Calculated properties

Crystal  Symmetry  System  Functional  Remark  Result
MAX-phase Ti₂AlN(0001) on orthorhombic Rb₂S₃(010)  -  -  r2SCAN+rVV10  -  shortest distance across the interface 2.38 Å; interface dipole 1.37 eV
Rb₄GeP₄Se₁₂  Pca2₁  -  revPBE+D3  -  E_form -0.5 eV per atom
SrMgO2  R-3m  -  PBEsol  without LO-TO splitting  ω_max(Γ) 484 cm^-1
Y3Te2Se  C2/m  -  r2SCAN+rVV10  -  shear modulus 31.3 GPa; tensile modulus 81.9 GPa; transverse contraction ratio 0.31; crystallographic density Dx 6.12 g cm⁻³; bulk modulus 71.1 GPa; universal elastic anisotropy (AU) 3.6
ZnNi₂Sc₂  Immm  -  r2SCAN  -  unsigned quadrupole coupling constant (QCC) of Ni 22.6 MHz; Ni NQR frequency ν_NQR (highest line) 11.3 MHz; zz component of the Zn electric-field-gradient tensor in its principal axis system 8.34 ×10²¹ V/m²; electric field gradient asymmetry η at the zinc nucleus 0.60; unsigned quadrupole coupling constant (QCC) of Zn 24.6 MHz; Zn NQR frequency ν_NQR (highest line) 6.95 MHz
La₂Te₂S  Cmc2₁  p-type carriers  HSE06 with spin–orbit coupling  -  maximum S²σ/τ at room temperature 6.5 ×10¹⁰ W/(m K² s); maximum S²σ/τ at 600 K 15 ×10¹⁰ W/(m K² s); maximum S²σ/τ at 900 K 21 ×10¹⁰ W/(m K² s)
α-disodium disilicate  -  at a temperature of 300 K  r2SCAN  -  isochoric heat capacity per unit volume 2.12 MJ/(m³ K)
Al₃MoSc₄  I4/mmm  -  r2SCAN  -  Sc 3d projected DOS at the Fermi level (states/eV per Sc atom) 0.43; Mo 4d projected DOS at the Fermi level (states/eV per Mo atom) 0.47; Al 3p projected DOS at the Fermi level (states/eV per Al atom) 0.20
Sc₃BiS₆  P2₁/m  at a temperature of 300 K  r2SCAN  -  a-axis phonon thermal conductivity κph 0.98 W/mK; lattice thermal conductivity along [010] 2.5 W/mK; lattice thermal conductivity κl in the c direction 1.4 W/mK
ordered In₀.₅Al₀.₅S  C2/c  electron carriers  HSE06 with spin–orbit coupling  -  absolute Seebeck coefficient S(T = 300 K) at doping level N = 1e+18 cm⁻³ -330 μV/K; absolute Seebeck coefficient S(T = 300 K) at doping level N = 1e+19 cm⁻³ -150 μV/K; absolute Seebeck coefficient S(T = 300 K) at doping level N = 1e+20 cm⁻³ -44 μV/K
Mn₂Ac₂BaO₇  I4/mmm  -  r2SCAN+U  -  N(EF) with SOC 0.08 per eV per atom
NpDy₂Tl₂S₆  C2/m  -  r2SCAN+rVV10  4f levels left out  formation energy relative to the convex hull 26 meV atom⁻¹; crystallographic density Dx 6.31 g cm⁻³; net magnetisation without the 4f contribution 0.00 μB per formula unit; energy of formation including the spin-orbit interaction -1.715 eV per atom